DFT results

1. VSi2 (vanadium disilicide) [I4/mmm], start: r²SCAN: G₀W₀@r²SCAN excited-electron lifetime at 2 eV from one-shot GW 10.2 fs, G0W0 electron inelastic scattering length at 2 eV 4.4 nm, G0W0 hole lifetime at 2 eV 4.7 fs, hole IMFP at 2 eV (G0W0) 3.0 nm, G0W0 electron inelastic scattering length at 5 eV 1.5 nm
2. BiScTe [P4/nmm], start: r²SCAN: G₀W₀@r²SCAN excited-electron lifetime at 2 eV from one-shot GW 2.3 fs, G0W0 electron inelastic scattering length at 2 eV 0.6 nm, G0W0 hole lifetime at 2 eV 7.6 fs, hole IMFP at 2 eV (G0W0) 3.4 nm, G0W0 electron inelastic scattering length at 5 eV 0.8 nm
3. SbTe2 [P-3m1]: G₀W₀@r²SCAN excited-electron lifetime at 2 eV from one-shot GW 9.6 fs, G0W0 electron inelastic scattering length at 2 eV 10.5 nm, G0W0 electron inelastic scattering length at 5 eV 3.0 nm, G0W0 hole lifetime at 2 eV 6.1 fs, hole IMFP at 2 eV (G0W0) 7.1 nm
4. epsilon-titanium monoxide: G₀W₀@r²SCAN excited-electron lifetime at 2 eV from one-shot GW 5.2 fs, G0W0 electron inelastic scattering length at 2 eV 0.7 nm, G0W0 electron inelastic scattering length at 5 eV 0.4 nm, G0W0 hole lifetime at 2 eV 8.2 fs, hole IMFP at 2 eV (G0W0) 1.76 nm